DFT results

DFT (r2SCAN) gives cubic ReScBa2O6 [Fm-3m] a magnetic moment of 0.00 μB per formula unit.

rSCAN gives tetragonal FeBiO3 [P4mm] a magnetic moment of 0.00 μB per formula unit.

DFT (r2SCAN) predicts that monoclinic Sn3PtO8 [P2/m] has a magnetic moment of 0.00 μB per formula unit.

hybrid DFT (HSE06) predicts that triclinic Ni3Pt3Co3W2Mn [P-1] (remark: another spin order may be lower) has a magnetic moment of 12.69 μB per formula unit.

DFT (r2SCAN) gives pyrochlore Mn2Sb2O7 a magnetic moment of 0.00 μB per formula unit.

SCAN predicts that FeB-type MnB [Pnma] has a magnetic moment of 2.08 μB per formula unit.

DFT (r2SCAN) predicts that tetragonal GaCuZr4 [I422] has a magnetic moment of 0.00 μB per formula unit.

hybrid DFT (HSE06) gives orthorhombic InV2Hf3 [Cmmm] (remark: another spin order may be lower) a magnetic moment of 4.97 μB per formula unit.

r²SCAN+rVV10 gives monoclinic ZnCs4Ge3Cl12 [Cm] a magnetic moment of 0.00 μB per formula unit.

DFT (r2SCAN) predicts that MnZn4Se5 [R3m] (remark: other calculations of this phase find no net moment) has a magnetic moment of 5.0 μB per formula unit.

DFT (r2SCAN) gives trigonal Bi2RbF7 [P-3m1] a magnetic moment of 0.00 μB per formula unit.

DFT (r2SCAN) predicts that tetragonal AuPd2Mn5 [P4/mmm] has a magnetic moment of 0.00 μB per formula unit.

DFT (r2SCAN) predicts that tetragonal MnHfSr2O6 [P4/mmm] (remark: not the ground state) has a magnetic moment of 3.10 μB per formula unit.

DFT (r2SCAN) gives NiSb2F12 [I-42d] (remark: another spin order may be lower) a magnetic moment of 2.01 μB per formula unit.

DFT (r2SCAN) gives orthorhombic Ba2RbGe2Cl [Cmmm] a magnetic moment of 0.00 μB per formula unit.

r²SCAN+rVV10 predicts that orthorhombic InZnPd [Pnma] has a magnetic moment of 0.00 μB per formula unit.